Q: What does DFT-r2SCAN give for Ba4Ir2O9 (P-3m1)?
A: The net magnetization is 0.3 μ_B/atom.

Q: What does DFT-r2SCAN give for orthorhombic V<sub>2</sub>Ru<sub>5</sub>P (Pbam)?
A: The net magnetization is 0.0 μ_B/atom.

Measurements on Co3B (Pnma) find a saturation moment per atom of 0.84 μB (printed per 3d atom).
Q: What does DFT-r2SCAN give for tetragonal tricobalt boride (Co<sub>3</sub>B) (I-4)?
A: The net magnetization is 1.1 μ_B/atom.

Q: What does r2SCAN+U give for LiCrSiO4 (Pnma) (remark: the magnetic order is undecided)?
A: The net magnetization is 0.0 μ_B/atom.

Q: What does HSE12s give for rhombohedral EuIrGe<sub>2</sub> (R-3m) (remark: doubtful: it relaxed to a cell whose proportions differ from the given one's by over 8%)?
A: The net magnetization is 1.7 μ_B/atom.

When unstrained ZnMnF6 (LiSbF6 type, R-3) is measured, the saturation moment per atom is 0.359 μB (4.2 K, magnetization vs 1/H).
Q: What does r2SCAN+rVV10 give for ZnMnF6 (R-3) (on the lattice of ZnIrF6)?
A: The net magnetization is 0.4 μ_B/atom.

Q: What does r2SCAN+rVV10 give for rhombohedral K<sub>3</sub>CeU<sub>3</sub>S<sub>8</sub> (R-3m)?
A: The net magnetization is 0.6 μ_B/atom.

Task: estimate the DFT-r2SCAN result for tetragonal MoMnIr<sub>6</sub> (P4/mmm).
Answer: net magnetization 0.5 μ_B/atom

Q: What does DFT-r2SCAN give for monoclinic Ca<sub>8</sub>Ga<sub>2</sub>Sn (C2/m)?
A: The net magnetization is 0.2 μ_B/atom.

Q: What does r2SCAN+rVV10 give for tetragonal La<sub>3</sub>PtTe<sub>2</sub> (I4/mmm)?
A: The net magnetization is 0.0 μ_B/atom.

Q: What does DFT-r2SCAN give for tetragonal CuMg<sub>6</sub>ZnO<sub>8</sub> (P4/mmm)?
A: The net magnetization is 0.0 μ_B/atom.

Task: estimate the DFT-r2SCAN result for monoclinic Sr<sub>2</sub>ScPuO<sub>6</sub> (P2<sub>1</sub>/c).
Answer: net magnetization 0.3 μ_B/atom

Q: What does r2SCAN+D4 give for B2 ruthenium aluminide?
A: The net magnetization is 0.0 μ_B/atom.

Q: What does DFT (LDA) give for tetragonal potassium cobalt fluoride (KCoF<sub>3</sub>) (P4/mmm) (+0.75% [001] uniaxial strain)?
A: The net magnetization is 0.0 μ_B/atom.

Q: What does r2SCAN+rVV10 give for orthorhombic Cd<sub>2</sub>ZnSe<sub>3</sub> (Imm2)?
A: The net magnetization is 0.0 μ_B/atom.

Task: estimate the DFT-r2SCAN result for orthorhombic Mn<sub>3</sub>Ru<sub>4</sub>Ga (Pmmm).
Answer: net magnetization 0.4 μ_B/atom

Q: What does DFT-r2SCAN give for FeCo3Ni3 (R3m)?
A: The net magnetization is 1.5 μ_B/atom.

Q: What does DFT-r2SCAN give for cubic HfFeIrIn (F-43m)?
A: The net magnetization is 0.0 μ_B/atom.

Task: estimate the r2SCAN+rVV10 result for monoclinic K₂Au₂USe₄ (#12).
Answer: net magnetization 0.2 μ_B/atom

Q: What does DFT-r2SCAN give for BaYb2Mo4O16 (C2/c)?
A: The net magnetization is 0.1 μ_B/atom.

Q: What does r2SCAN+U give for tetragonal YMg<sub>30</sub>CoO<sub>32</sub> (P4/mmm)?
A: The net magnetization is 0.0 μ_B/atom.

Task: estimate the DFT-PBEsol result for a (100)-oriented surface of tetragonal MnNbO<sub>4</sub> (I-4m2) (5.8 Å thick).
Answer: net magnetization 0.7 μ_B/atom

Q: What does DFT-r2SCAN give for rhombohedral La<sub>2</sub>NiVO<sub>6</sub> (R-3) (under 4.5 GPa pressure)?
A: The net magnetization is 0.1 μ_B/atom.

Task: estimate the DFT-r2SCAN result for monoclinic Zr<sub>8</sub>O<sub>2</sub>N<sub>3</sub> (C2/m).
Answer: net magnetization 0.0 μ_B/atom

Task: estimate the r2SCAN+U result for monoclinic Y<sub>2</sub>NiSiO<sub>6</sub> (P2<sub>1</sub>).
Answer: net magnetization 0.0 μ_B/atom

Q: What does r2SCAN+rVV10 give for C4H12CuN2O6 (C2/c)?
A: The net magnetization is 0.0 μ_B/atom.

Q: What does DFT-r2SCAN give for tetragonal Cr<sub>3</sub>NiRh<sub>4</sub> (I4/mmm)?
A: The net magnetization is 0.0 μ_B/atom.

Q: What does DFT-r2SCAN give for MnCu4Sn (R3m)?
A: The net magnetization is 0.0 μ_B/atom.

Q: What does DFT-r2SCAN give for cubic Bi<sub>8</sub>Ni<sub>12</sub>O<sub>37</sub> (P23)?
A: The net magnetization is 0.0 μ_B/atom.

Task: estimate the DFT-PBEsol result for UPd2Ga3 (P6/mmm) (remark: not the ground state).
Answer: net magnetization 0.4 μ_B/atom

Task: estimate the r2SCAN+rVV10 result for monoclinic PuH<sub>2</sub>Cl<sub>6</sub> (C2/c).
Answer: net magnetization 0.4 μ_B/atom

Task: estimate the rev-vdW-DF2 result for trigonal rhenium hexachloride (ReCl<sub>6</sub>) (P-31m) ((0001) plane strained biaxially by -2%).
Answer: net magnetization 0.1 μ_B/atom